[r²SCAN+rVV10] C14H18O4 (P21): energy above the convex hull = 200 meV per atom, cohesive energy Ec = 4.73 eV/atom, mass density = 1.35 g/cm3
[r²SCAN+rVV10] Mg0.5Mn0.5Se (P6_3mc, no. 186), random-alloy phase: mass density = 3.87 g/cm3, volume expansion relative to Vegard's rule = 0.4 %
[PET-MAD-S 1.6 (machine-learned potential)] Mo3PtS2Se2Te4 (Cm, no. 8): compression modulus = 64 GPa
[r²SCAN] Al5PtRhSr (Imm2, no. 44): Rh 4d electron count per atom (filled states) = 8.6, rhodium 4d band centre (filled states only, Fermi level at zero) = -3.02 eV, Pt 5d electron count per atom (filled states) = 9.1, platinum 5d band centre (filled states only, Fermi level at zero) = -4.38 eV, Al 3p electron count per atom (filled states) = 2.2, aluminum 3p band centre (filled states only, Fermi level at zero) = -3.31 eV
[r²SCAN+U shifted to the HSE06 gap] Cr4F11O (P1, no. 1): refractive index at 589 nm in a direction 57° from the a axis = 1.65, refractive index at 589 nm in a direction 33° from the a axis = 1.69, principal refractive index at 589 nm (axis inclined 40° to c) = 2.06
[GGA-PBEsol] AlAsGa2P2 (C2, no. 5) (remark: doubtful: the cell and its end members may not have kept one structure): mixing energy relative to Ga2AlAs3 and Ga2AlP3 in the F222 structure = 9.842 meV per atom
[r²SCAN] ordered Y2Si1.5Ge0.5O7 (Pm, no. 6): mass density = 4.252 g/cm3, average distance from each atom to its closest neighbor = 1.747 angstrom, unit-cell parameter a = 5.075 angstrom, length of lattice vector b = 8.105 angstrom, cell length c = 7.397 angstrom, angle β between the conventional lattice vectors a and c = 109.1 °
[GGA-PBEsol] Ba4MgSn (P4/mmm): compression modulus = 14 GPa
[DFT-LDA] ordered KPbAs0.5Sb0.5 (P3m1, no. 156) (remark: doubtful: it includes the strain energy of another functional's geometry): enthalpy of formation = -0.30 eV/atom
[r²SCAN shifted to the HSE06 gap] Li3Se3Y (R-3, no. 148): real part of the refractive index at 589 nm with the electric field perpendicular to c = 2.33, index of refraction along c at a wavelength of 589 nm = 2.36
[r²SCAN+rVV10] C10H8AgN3O2 (P2/c, no. 13): EFG Vzz (Ag) = 18.0 ×10²¹ V/m², asymmetry parameter of the electric field gradient at Ag = 0.95, EFG Vzz (O) = -19.0 ×10²¹ V/m², asymmetry parameter of the electric field gradient at O = 0.55, O quadrupolar coupling constant CQ (absolute value) = 11.8 MHz, frequency of the uppermost O NQR line = 3.35 MHz
[r²SCAN] La2NiS5Sc (Cmc2_1, no. 36): second-order elastic constant C44 = 29.8 GPa, second-order elastic constant C55 = 51.9 GPa, second-order elastic constant C66 = 42.1 GPa